DFT results

* tetragonal Ca$_2$Pd$_3$AgSb$_4$ in P$\bar{4}$m2: DFT-r2SCAN shear elastic modulus 16.1 GPa, E-modulus 45.2 GPa, Poisson's ratio 0.41, mass per unit volume 7.15 g/cm3, bulk modulus of elasticity 78.6 GPa, universal elastic anisotropy (A$_U$) 0.21
* RaHg2Po3 in Cmcm: r2SCAN+D4 magnetization M 0.0 Bohr magnetons per atom
* monoclinic KMgCuS$_2$ in P2/c: HISS minimum optical phonon frequency ω$_{min}$ at the Γ point (imaginary modes negative) 57.32 1/cm
* YPO4 in P21/c, holes: HSE06 with spin–orbit coupling (remark: The holes are so heavy that they may hop rather than move in bands, which the calculation assumes) thermoelectric power (TEP) at 600 K with doping of 1e+18 per cubic centimetre 788 μV/K, thermoelectric power (TEP) at 600 K with doping of 1e+19 per cubic centimetre 590 μV/K, thermoelectric power (TEP) at 600 K with doping of 1e+20 per cubic centimetre 392 μV/K, thermoelectric power (TEP) at 600 K with doping of 1e+21 per cubic centimetre 193 μV/K
* monoclinic NaCrP$_2$S$_6$ in P2$_1$/c: DFT-r2SCAN magnetization M 0.0 Bohr magnetons per atom
* orthorhombic Nb$_4$B$_3$C$_2$(110) in Cmcm, top layer Nb, then Nb and C: DFT-r2SCAN displacement of surface niobium atoms away from the middle of the slab -0.11 angstrom
* Te-Sb-P glass (34 at.% Sb and 14 at.% P, balance Te): r2SCAN+rVV10 (remark: a learned potential made the glass) harmonic c$_V$ at 100 K 0.175 kJ/(kg K), harmonic c$_V$ at 150 K 0.196 kJ/(kg K), harmonic c$_V$ at 200 K 0.206 kJ/(kg K), harmonic c$_V$ at 250 K 0.211 kJ/(kg K), harmonic c$_V$ at room temperature 0.214 kJ/(kg K), harmonic c$_V$ at 400 K 0.218 kJ/(kg K)
* TaON(100) with a Ru(10$\bar{1}$1) overlayer: r2SCAN+rVV10 (remark: this method failed a lab check: work of separation) W$_{sep}$ 1.96 J m⁻²
* orthorhombic B$_4$BiAsSb$_2$ in Amm2, -1.6% (001) biaxial strain: DFT-PBEsol threshold energy for strong absorption (10 per micrometer) 2.616 eV, R(589 nm) 36.64 %, optical constant n at 589 nm 4.065, extinction coefficient k at 589 nm 0.083, optical constant n at 193 nm 1.580, extinction coefficient k at 193 nm 3.292
* monoclinic K$_3$Tm$_2$SbTe$_6$ in C2/m: r2SCAN+rVV10 (remark: 4f levels left out) E$_{hull}$ 1 meV atom⁻¹, mass per unit volume 5.40 g/cm3, formation energy with SOC -1.274 eV per atom
* hexagonal Sc$_3$Pd$_2$PtIn$_3$ in P$\bar{6}$2m: DFT-r2SCAN Re ε$_r$ at 633 nm wavelength -4.6, ε″(633 nm) 25
* trigonal Rb$_3$MgCd$_2$Cl$_9$ in P$\bar{3}$m1: r2SCAN+rVV10 conduction-band effective mass 0.33 m0
* monoclinic Mg$_2$AgGa$_2$ in C2/m: DFT-r2SCAN DOS at E$_F$ 0.28 per eV per atom
* tetragonal Mn$_2$FeZnN in P4/mmm: DFT-r2SCAN principal component of the electric field gradient at the manganese site -5.90 ×10²¹ V/m², η of the EFG at Mn 0.20, magnitude of C$_Q$(Mn) 47.0 MHz, highest nuclear quadrupole resonance frequency of manganese 14.0 MHz, principal component of the electric field gradient at the iron site -4.36 ×10²¹ V/m², η of the EFG at Fe 0.38
* NaCl(110)/InSe(0001) (P6$_3$/mmc): r2SCAN+rVV10 with HSE06 band edges valence band lineup (film measured from the substrate) -1.95 eV, conduction band lineup (film measured from the substrate) 3.62 eV
* trigonal AgScP$_2$S$_6$ in P$\bar{3}$1c, Br$_{\mathrm{S}}$, at the defect's most favorable μ limit: r2SCAN+rVV10 with HSE06 band edges (remark: further charges may be stable) defect formation energy with E$_F$ halfway between the VBM and CBM 1.53 eV
* orthorhombic TmFeO$_3$: r2SCAN+U upper limit of the phonon spectrum 657 1/cm, centroid of the phonon DOS 334 1/cm, Debye temperature from the first moment of the phonon density of states 642 K, max. phononic bandgap width 15 1/cm, zero-point energy (ZPE) 62.2 meV atom⁻¹, specific heat c$_v$ at 298 K 0.360 kJ/(kg K)
* rhombohedral YSc$_2$Fe$_9$ in R$\bar{3}$m: DFT-r2SCAN DOS at E$_F$ 0.61 per eV per atom
* monoclinic Gd$_2$CoGe$_2$ in C2/m: DFT-r2SCAN d ln M/d ln V 0.19, bulk modulus of elasticity 83.6 GPa
* rhombohedral CaGa$_2$P$_2$O$_7$ in R32: DFT-r2SCAN formation energy per atom -2.2 eV per atom
* orthorhombic LaSi in Cmcm: DFT-r2SCAN saturation magnetisation μ_0M_s 0.035 T
* monoclinic MgCu$_2$Ga$_4$ in C2/m: DFT-r2SCAN (remark: elastically unstable) C$_{11}$ 134 GPa, C$_{12}$ 56.3 GPa, C$_{13}$ 69.5 GPa, C$_{22}$ 112 GPa, C$_{23}$ 64.2 GPa, C$_{33}$ 97.3 GPa
* cubic Ba$_2$TaWO$_6$ in Fm$\bar{3}$m: r2SCAN+U bulk/shear modulus ratio 1.80, longitudinal acoustic velocity 5.86 km s⁻¹, speed of sound (transverse waves) 3.31 km s⁻¹, mean acoustic wave velocity 3.68 km s⁻¹, characteristic Debye temperature Θ 455 K, theoretical minimum κ$_L$ 1.2 W/mK
* V4InAlC2 in P-6m2: PBEsol+DMFT maximum long-time d-shell magnetic moment in the paramagnetic phase 0.178 μ_B, instantaneous d-shell moment (maximum over sites) 1.814 μ_B, mass enhancement m*/m 1.224